Computed values

crystal, symmetry, theory, result
titanium orthosilicate (TiSiO₄), "F-43m, #216", DFT (r2SCAN), NLO coefficient d_powder 3.99 pm/V; maximum SHG coefficient d for parallel pump and harmonic polarizations 5.45 pm/V; refraction index 1.569; Miller's delta 1.281 pm/V
SrZnOSe, Cmc21, DFT (r2SCAN), NLO coefficient d_powder 1.60 pm/V; maximum SHG coefficient d for parallel pump and harmonic polarizations 2.85 pm/V; Miller's delta 0.034 pm/V
sodium aluminum dioxide (NaAlO₂), "P4₁2₁2, #92", DFT (r2SCAN), NLO coefficient d_powder 0.00 pm/V; maximum SHG coefficient d for parallel pump and harmonic polarizations 0.00 pm/V
CuAgY₂O₄, "P-6m2, #187", DFT (r2SCAN), NLO coefficient d_powder 1.27 pm/V; maximum SHG coefficient d for parallel pump and harmonic polarizations 1.84 pm/V; Miller's delta 0.026 pm/V
ZnMgO₂, "P3m1, #156", DFT (r2SCAN), NLO coefficient d_powder 3.41 pm/V; maximum SHG coefficient d for parallel pump and harmonic polarizations 6.90 pm/V; Miller's delta 0.237 pm/V
CuInSe2, I-42m, DFT (r2SCAN), NLO coefficient d_powder 24.2 pm/V; maximum SHG coefficient d for parallel pump and harmonic polarizations 33.1 pm/V; Miller's delta 0.115 pm/V